DFT results

Formula; Space group; Method; Result
Ag2KPS4; #121; AM05; "volume of the conventional unit cell 358.1 Å³; number of atoms in the cell 16; volume per atom 22.38 Å³"
BiI2; I4/mmm; PBE+D3; volume of the conventional unit cell (Z = 2) 211.7 Å³
Zn2InMo; #123; r²SCAN; "volume of the conventional unit cell 68.77 Å³; number of formula units Z 1"
ScYN2; #5; PET-MAD-S 1.6 (machine-learned potential); volume of the conventional unit cell (24 atoms) 313.4 Å³
LuNiC2; Amm2; r²SCAN; volume of the conventional unit cell (Z = 2) 91.36 Å³
AgBaAs; #194; CHGNet 0.3.0 (machine-learned potential); "volume of the conventional unit cell (Z = 2) 171.8 Å³; volume per atom 28.64 Å³"
NbPaRb2S6; #225; HSEsol; volume of the conventional unit cell (Z = 4) 1009 Å³
GaAgSe2; #115; PET-OMat-S (machine-learned potential); volume of the conventional unit cell (4 atoms) 103.1 Å³
In4AuNiCa2; #38; GGA-PBEsol; "volume of the conventional unit cell 351.7 Å³; number of atoms in the cell 16"
6H-ZnS; #186; DFT-LDA; "volume of the conventional unit cell 224.1 Å³; number of atoms in the cell 12"
ZnPbTe2; #156; SevenNet-l3i5 (machine-learned potential); "volume of the conventional unit cell (Z = 1) 148.2 Å³; volume per atom 37.05 Å³"
CuNaTe; #129; r²SCAN; "volume of the conventional unit cell 134.5 Å³; number of atoms in the cell 6; volume per atom 22.41 Å³"
A15 AuTa3; #223; CHGNet 0.3.0 (machine-learned potential); "volume of the conventional unit cell (Z = 2) 144.2 Å³; volume per atom 18.02 Å³"
face-centered cubic Ag; -; DFT-LDA; "volume of the conventional unit cell 65.17 Å³; number of atoms in the cell 4; volume per atom 16.29 Å³"
SnGeO4; Cmmm; GGA-PBE; "volume of the conventional unit cell 133.9 Å³; number of formula units Z 2; volume per atom 11.16 Å³"
L12 Pt3In; Pm-3m; SevenNet-l3i5 (machine-learned potential); "volume of the conventional unit cell 66.63 Å³; number of atoms in the cell 4"
WSiC2; #156; MACE-MPA-0 (machine-learned potential); volume of the conventional unit cell (Z = 2) 91.31 Å³
SnSe; P21/m; vdW-DF-cx; "volume of the conventional unit cell 311.8 Å³; number of formula units Z 6"
SrB4O7; #8; r²SCAN; "volume of the conventional unit cell (24 atoms) 213.8 Å³; volume per atom 8.910 Å³"
ZrTi3O8; Cmmm; RPBE; "volume of the conventional unit cell (24 atoms) 275.2 Å³; volume per atom 11.47 Å³"
NiMo3; #223; MACE-MPA-0 (machine-learned potential); "volume of the conventional unit cell 117.3 Å³; number of formula units Z 2"
CsRbCu2F6; I422; HSE03; "volume of the conventional unit cell 327.1 Å³; number of formula units Z 2"
GaAl3Sr4Ge4; #187; SevenNet-l3i5 (machine-learned potential); "volume of the conventional unit cell 308.8 Å³; number of formula units Z 1"
Cs2SnSbH; P21/m; r2SCAN+rVV10; "volume of the conventional unit cell (10 atoms) 379.2 Å³; volume per atom 37.92 Å³"
TaBiPb2O6; #225; DFT-LDA; volume of the conventional unit cell (Z = 4) 595.7 Å³
YSe2VO8; Aem2; PBE+U; volume of the conventional unit cell (Z = 4) 650.4 Å³
Zn2GaAl3O8; Cm; MACE-MPA-0 (machine-learned potential); "volume of the conventional unit cell 290.4 Å³; number of formula units Z 2; volume per atom 10.37 Å³"
C11H16O6; #4; r2SCAN+rVV10; volume of the conventional unit cell (66 atoms) 590.7 Å³
SrP6N12H4; #64; r2SCAN+rVV10; "volume of the conventional unit cell 974.3 Å³; number of formula units Z 4; volume per atom 10.59 Å³"
ZnSiO3; Ibam; GGA-PBEsol; volume of the conventional unit cell (40 atoms) 562.5 Å³
Ga2In2Se3Te; #160; rVV10; "volume of the conventional unit cell (hexagonal axes) 709.2 Å³; number of formula units Z 3; volume per atom 29.55 Å³"
MoWCGe; #156; DFT-LDA; volume of the conventional unit cell (4 atoms) 49.99 Å³